{"compound": "LaIr2Si4", "space_group": "Pnma", "method": "r2SCAN meta-GGA", "unscreened free-electron (Drude) plasma energy [eV]": 3.02, "lowest unscreened intraband plasma energy over electric-field directions [eV]": 1.63, "ħω of the lowest plasmon [eV]": 17.76, "solar energy absorption of an opaque layer [%]": 52, "fraction of daylight transmitted by a 10-nm-thick film [%]": 25, "hyperbolic bandwidth [eV]": 0.00}
{"compound": "TiIrPtAl", "space_group": "I-4m2", "method": "r2SCAN meta-GGA", "unscreened free-electron (Drude) plasma energy [eV]": 2.41, "lowest unscreened intraband plasma energy over electric-field directions [eV]": 1.62, "ħω of the lowest plasmon [eV]": 19.67, "solar energy absorption of an opaque layer [%]": 46, "fraction of daylight transmitted by a 10-nm-thick film [%]": 17, "hyperbolic bandwidth [eV]": 0.00}
{"compound": "ZnIn2Sn", "space_group": "P4/mmm", "method": "r2SCAN meta-GGA", "unscreened free-electron (Drude) plasma energy [eV]": 10.30, "lowest unscreened intraband plasma energy over electric-field directions [eV]": 9.27, "ħω of the lowest plasmon [eV]": 11.70, "−Re(ε)/Im(ε) at a wavelength of 633 nm": 2.7, "solar energy absorption of an opaque layer [%]": 9, "fraction of daylight transmitted by a 10-nm-thick film [%]": 12}
{"compound": "Pd6AgBi2", "space_group": "C2/m", "method": "r2SCAN meta-GGA", "unscreened free-electron (Drude) plasma energy [eV]": 4.27, "lowest unscreened intraband plasma energy over electric-field directions [eV]": 3.67, "−Re(ε)/Im(ε) at a wavelength of 633 nm": 0.26, "solar energy absorption of an opaque layer [%]": 38, "fraction of daylight transmitted by a 10-nm-thick film [%]": 26, "hyperbolic bandwidth [eV]": 0.00}
{"compound": "RhZn5", "space_group": "P-62m", "method": "r2SCAN meta-GGA", "unscreened free-electron (Drude) plasma energy [eV]": 6.97, "lowest unscreened intraband plasma energy over electric-field directions [eV]": 6.37, "ħω of the lowest plasmon [eV]": 13.84, "−Re(ε)/Im(ε) at a wavelength of 633 nm": 0.65, "solar energy absorption of an opaque layer [%]": 32, "fraction of daylight transmitted by a 10-nm-thick film [%]": 35}
{"compound": "Sr3Rh4Al12", "space_group": "P63/mmc", "method": "r2SCAN meta-GGA", "unscreened free-electron (Drude) plasma energy [eV]": 2.10, "lowest unscreened intraband plasma energy over electric-field directions [eV]": 1.46, "ħω of the lowest plasmon [eV]": 15.06, "solar energy absorption of an opaque layer [%]": 48, "fraction of daylight transmitted by a 10-nm-thick film [%]": 24, "hyperbolic bandwidth [eV]": 0.00}
{"compound": "La2Rh2Ag", "space_group": "P4/mbm", "method": "r2SCAN meta-GGA", "unscreened free-electron (Drude) plasma energy [eV]": 3.27, "lowest unscreened intraband plasma energy over electric-field directions [eV]": 3.17, "ħω of the lowest plasmon [eV]": 10.97, "−Re(ε)/Im(ε) at a wavelength of 633 nm": 0.02, "solar energy absorption of an opaque layer [%]": 43, "fraction of daylight transmitted by a 10-nm-thick film [%]": 21}
{"compound": "NiPt3", "space_group": "Cmmm", "method": "r2SCAN meta-GGA", "unscreened free-electron (Drude) plasma energy [eV]": 6.97, "lowest unscreened intraband plasma energy over electric-field directions [eV]": 6.55, "−Re(ε)/Im(ε) at a wavelength of 633 nm": 0.91, "solar energy absorption of an opaque layer [%]": 23, "fraction of daylight transmitted by a 10-nm-thick film [%]": 19, "hyperbolic bandwidth [eV]": 0.00}
{"compound": "EuCr2As2", "space_group": "I4/mmm", "method": "r2SCAN meta-GGA", "unscreened free-electron (Drude) plasma energy [eV]": 2.76, "lowest unscreened intraband plasma energy over electric-field directions [eV]": 1.99, "ħω of the lowest plasmon [eV]": 15.41, "solar energy absorption of an opaque layer [%]": 56, "fraction of daylight transmitted by a 10-nm-thick film [%]": 42, "hyperbolic bandwidth [eV]": 0.00}
{"compound": "Sc2Rh5GeSi2", "space_group": "P4/mbm", "method": "r2SCAN meta-GGA", "unscreened free-electron (Drude) plasma energy [eV]": 4.03, "lowest unscreened intraband plasma energy over electric-field directions [eV]": 2.19, "ħω of the lowest plasmon [eV]": 18.97, "solar energy absorption of an opaque layer [%]": 47, "fraction of daylight transmitted by a 10-nm-thick film [%]": 27, "hyperbolic bandwidth [eV]": 0.00}
{"compound": "CaPt2", "space_group": "P63/mmc", "method": "r2SCAN meta-GGA", "unscreened free-electron (Drude) plasma energy [eV]": 3.10, "lowest unscreened intraband plasma energy over electric-field directions [eV]": 2.57, "−Re(ε)/Im(ε) at a wavelength of 633 nm": 0.28, "solar energy absorption of an opaque layer [%]": 41, "fraction of daylight transmitted by a 10-nm-thick film [%]": 27, "hyperbolic bandwidth [eV]": 0.00}
{"compound": "CoAuAl2", "space_group": "P4/mmm", "method": "r2SCAN meta-GGA", "unscreened free-electron (Drude) plasma energy [eV]": 5.78, "lowest unscreened intraband plasma energy over electric-field directions [eV]": 3.64, "ħω of the lowest plasmon [eV]": 18.61, "−Re(ε)/Im(ε) at a wavelength of 633 nm": 0.06, "solar energy absorption of an opaque layer [%]": 40, "fraction of daylight transmitted by a 10-nm-thick film [%]": 25}
{"compound": "Ag4Ga2Al3", "space_group": "P3m1", "method": "r2SCAN meta-GGA", "unscreened free-electron (Drude) plasma energy [eV]": 7.39, "lowest unscreened intraband plasma energy over electric-field directions [eV]": 6.49, "ħω of the lowest plasmon [eV]": 11.82, "−Re(ε)/Im(ε) at a wavelength of 633 nm": 1.7, "solar energy absorption of an opaque layer [%]": 16, "fraction of daylight transmitted by a 10-nm-thick film [%]": 16}
{"compound": "Sc2Ru3Al2", "space_group": "C2/m", "method": "r2SCAN meta-GGA", "unscreened free-electron (Drude) plasma energy [eV]": 2.14, "lowest unscreened intraband plasma energy over electric-field directions [eV]": 1.76, "ħω of the lowest plasmon [eV]": 16.17, "solar energy absorption of an opaque layer [%]": 44, "fraction of daylight transmitted by a 10-nm-thick film [%]": 19, "hyperbolic bandwidth [eV]": 0.00}
{"compound": "Sr3NiGa10", "space_group": "Pmmm", "method": "r2SCAN meta-GGA", "unscreened free-electron (Drude) plasma energy [eV]": 3.95, "lowest unscreened intraband plasma energy over electric-field directions [eV]": 2.55, "ħω of the lowest plasmon [eV]": 12.97, "solar energy absorption of an opaque layer [%]": 43, "fraction of daylight transmitted by a 10-nm-thick film [%]": 24, "hyperbolic bandwidth [eV]": 0.00}
{"compound": "Hf2ZrRhAu2Al3", "space_group": "Amm2", "method": "r2SCAN meta-GGA", "unscreened free-electron (Drude) plasma energy [eV]": 2.96, "lowest unscreened intraband plasma energy over electric-field directions [eV]": 2.20, "ħω of the lowest plasmon [eV]": 15.83, "solar energy absorption of an opaque layer [%]": 46, "fraction of daylight transmitted by a 10-nm-thick film [%]": 27, "hyperbolic bandwidth [eV]": 0.00}
{"compound": "Li2RhGa", "space_group": "F-43m", "method": "r2SCAN meta-GGA", "unscreened free-electron (Drude) plasma energy [eV]": 6.68, "ħω of the lowest plasmon [eV]": 5.59, "−Re(ε)/Im(ε) at a wavelength of 633 nm": 0.76, "solar energy absorption of an opaque layer [%]": 28, "fraction of daylight transmitted by a 10-nm-thick film [%]": 32, "⟨ε_2^inter⟩ (800–2500 nm)": 28}
{"compound": "Bi4As3S", "space_group": "Pm", "method": "r²SCAN+rVV10", "unscreened free-electron (Drude) plasma energy [eV]": 4.56, "lowest unscreened intraband plasma energy over electric-field directions [eV]": 3.32, "ħω of the lowest plasmon [eV]": 16.87, "−Re(ε)/Im(ε) at a wavelength of 633 nm": 0.24, "solar energy absorption of an opaque layer [%]": 30, "fraction of daylight transmitted by a 10-nm-thick film [%]": 8}
{"compound": "Nb4CN", "space_group": "C2/m", "method": "r2SCAN meta-GGA", "unscreened free-electron (Drude) plasma energy [eV]": 4.97, "lowest unscreened intraband plasma energy over electric-field directions [eV]": 4.75, "ħω of the lowest plasmon [eV]": 19.43, "solar energy absorption of an opaque layer [%]": 43, "fraction of daylight transmitted by a 10-nm-thick film [%]": 20, "hyperbolic bandwidth [eV]": 0.00}
{"compound": "Sc4MgPt5", "space_group": "P4/mmm", "method": "r2SCAN meta-GGA", "unscreened free-electron (Drude) plasma energy [eV]": 6.53, "lowest unscreened intraband plasma energy over electric-field directions [eV]": 5.93, "ħω of the lowest plasmon [eV]": 11.75, "−Re(ε)/Im(ε) at a wavelength of 633 nm": 1.0, "solar energy absorption of an opaque layer [%]": 32, "fraction of daylight transmitted by a 10-nm-thick film [%]": 47}
{"compound": "Ti2MnRu", "space_group": "Fm-3m", "method": "r2SCAN meta-GGA", "unscreened free-electron (Drude) plasma energy [eV]": 5.16, "ħω of the lowest plasmon [eV]": 10.37, "solar energy absorption of an opaque layer [%]": 42, "fraction of daylight transmitted by a 10-nm-thick film [%]": 19, "⟨ε_2^inter⟩ (800–2500 nm)": 32}
{"compound": "HfRhPtAu", "space_group": "I-4m2", "method": "r2SCAN meta-GGA", "unscreened free-electron (Drude) plasma energy [eV]": 4.76, "lowest unscreened intraband plasma energy over electric-field directions [eV]": 4.30, "ħω of the lowest plasmon [eV]": 20.91, "solar energy absorption of an opaque layer [%]": 45, "fraction of daylight transmitted by a 10-nm-thick film [%]": 23, "hyperbolic bandwidth [eV]": 0.00}
{"compound": "Hf2SnN", "space_group": "R3m", "method": "r2SCAN meta-GGA", "unscreened free-electron (Drude) plasma energy [eV]": 5.29, "lowest unscreened intraband plasma energy over electric-field directions [eV]": 3.24, "ħω of the lowest plasmon [eV]": 16.87, "solar energy absorption of an opaque layer [%]": 41, "fraction of daylight transmitted by a 10-nm-thick film [%]": 26, "hyperbolic bandwidth [eV]": 0.00}
{"compound": "Mg4Au5Sn", "space_group": "P4/mmm", "method": "r2SCAN meta-GGA", "unscreened free-electron (Drude) plasma energy [eV]": 6.96, "lowest unscreened intraband plasma energy over electric-field directions [eV]": 6.47, "ħω of the lowest plasmon [eV]": 8.84, "−Re(ε)/Im(ε) at a wavelength of 633 nm": 1.7, "solar energy absorption of an opaque layer [%]": 17, "fraction of daylight transmitted by a 10-nm-thick film [%]": 20}